Calculated properties

When SrNiO3 in Pm-3m is calculated with r2SCAN+U, the states at the Fermi level per eV per atom of its element (Sr 4d) is 0.034, the states at the Fermi level per eV per atom of its element (Ni 3d) is 0.15 and the states at the Fermi level per eV per atom of its element (O 2p) is 0.73.

When Cs2Ba2O3 in R-3m is calculated with r2SCAN, the shear modulus is 9 GPa and the Young's modulus is 22 GPa.

We ran HSE06 + spin-orbit coupling on valence-band holes in CuAl(SO4)2 in C2/m, #12 (remark: The holes are so heavy that they may hop rather than move in bands, which the calculation assumes) and found that its highest power factor over relaxation time (300 K) is 6.2 ×10¹⁰ W/(m K² s), its highest power factor over relaxation time (600 K) is 4.4 ×10¹⁰ W/(m K² s) and its highest power factor over relaxation time (900 K) is 3.2 ×10¹⁰ W/(m K² s).

We ran r2SCAN+rVV10 and r2SCAN on ZnMoTeO6 in P2_12_12, #18 and found that its elastic constant (C44) is 19.9 GPa, its elastic constant (C55) is 21.9 GPa and its elastic constant (C66) is 51.1 GPa.

When KTlRuF6 in I-4m2 is calculated with r2SCAN shifted to the HSE06 gap, the refractive index at 589 nm (across c) is 1.67 and the refractive index at 589 nm (along c) is 1.70.

When Ba4Ta3VO12 in Im-3m, #229 is calculated with r2SCAN+U, the electrons per atom (filled shells, O 2p) is 5.0 and the band centre from the Fermi level (filled shells, O 2p) is -5.87 eV.

We ran PET-OMat-S (machine-learned potential) on Ta2Au in C2/m, #12 and found that its energy of formation is -0.03 eV per atom.

When Na3Bi2Cl9 in P321 is calculated with r2SCAN+rVV10, the volume is 30.2 Å³ per atom.